{"compound": "orthorhombic Hg₂Pt₂Ga", "space_group": "Immm, #71", "method": "GGA-PBEsol", "conventional cell volume [Å³]": 183.6, "number of atoms in the cell": 10}
{"compound": "monoclinic Sr₂CdSn₃", "space_group": "Cm, #8", "method": "BEEF-vdW", "unit cell volume [Å³]": 381.3, "number of formula units Z": 2, "volume per atom [Å³]": 31.77}
{"compound": "NiAl7", "space_group": "I4/mmm", "method": "GGA-PBEsol", "conventional cell volume [Å³]": 239.4, "number of atoms in the cell": 16}
{"compound": "tetragonal PtPdSi", "space_group": "P4/nmm, #129", "method": "HISS+SOC", "volume of the conventional unit cell (Z = 2) [Å³]": 85.56, "volume per atom [Å³]": 14.26}